First-principles data

Calculations on Ag1 Cu4 Zr1 [#216] with PBEsol yield a net moment of 0.00 μB/formula unit. With r2SCAN, we obtain for Eu1 Ge1 Pt1 Zn2 [#107] a net moment of 0.00 μB/formula unit. With r2SCAN, we obtain for Na2NiRuAs2 [P-4m2] (remark: the magnetic order is undecided) a net moment of 0.76 μB/formula unit. With HSE06, we obtain for Fe3 Mn3 Ni2 Pt2 [#99] (remark: doubtful: it relaxed to a cell whose proportions differ from the given one's by over 8%; another spin order may be lower) a net moment of 24.52 μB/formula unit. Calculations on RaSrB2O5 [P4/nbm] with r2SCAN yield a net moment of 0.00 μB/formula unit. Calculations on Fe2In3 [P-3m1] with PBEsol+SOC (remark: another spin order may be lower) yield a net moment of 4.37 μB/formula unit. Calculations on layered perovskite SRO214 [#139] with PBE yield a net moment of 0.58 μB/formula unit. With r2SCAN, we obtain for Ga1 O6 Sb1 Sr2 [#148] a net moment of 0.00 μB/formula unit. Calculations on Ge1 O6 Si2 [#122] with PBE yield a net moment of 0.00 μB/formula unit. Calculations on Ca2 Fe2 O8 Sb1 [#5] with r2SCAN yield a net moment of 0.00 μB/formula unit. With r2SCAN, we obtain for Ge1 Mn2 Sn1 [#1] (remark: the magnetic order is undecided) a net moment of 6.41 μB/formula unit. Calculations on Co1 Hf4 Ir2 [#166] with PBEsol (remark: another spin order may be lower) yield a net moment of 0.76 μB/formula unit.